Cd3Te2S [Imm2, No. 44], carriers: holes, per-atom: 0.1; DFT (r2SCAN); superconducting T_c at 0.1 holes/atom (r2SCAN) 0.0 K; r2SCAN-based critical temperature for superconductivity in anisotropic theory under p-type doping of 0.1 holes per atom 0.0 K; r2SCAN electron-phonon coupling constant λ at a doping of 0.1 holes per atom 0.33; r2SCAN ω_ln for hole doping of 0.1 per atom 5.4 meV